Computed values

BaCuAl (P4/nmm) | r2SCAN+rVV10 | Ba 5d projected DOS at the Fermi level (states/eV per Ba atom) 0.80 | Cu 3d projected DOS at the Fermi level (states/eV per Cu atom) 0.092 | Al 3p projected DOS at the Fermi level (states/eV per Al atom) 0.47
LaRh2Bi (Pnma) | r2SCAN | La 5d projected DOS at the Fermi level (states/eV per La atom) 0.68 | La 4f projected DOS at the Fermi level (states/eV per La atom) 0.077 | Rh 4d projected DOS at the Fermi level (states/eV per Rh atom) 0.75 | Bi 6s projected DOS at the Fermi level (states/eV per Bi atom) 0.032 | Bi 6p projected DOS at the Fermi level (states/eV per Bi atom) 0.56
CaMg2Ag4Zn (No. 166) | r2SCAN | Ca 3d projected DOS at the Fermi level (states/eV per Ca atom) 0.54 | Ag 4d projected DOS at the Fermi level (states/eV per Ag atom) 0.029 | Zn 3d projected DOS at the Fermi level (states/eV per Zn atom) 0.004
YTiZn2 (No. 123) | r2SCAN | Y 4d projected DOS at the Fermi level (states/eV per Y atom) 0.59 | Ti 3d projected DOS at the Fermi level (states/eV per Ti atom) 0.79 | Zn 3d projected DOS at the Fermi level (states/eV per Zn atom) 0.009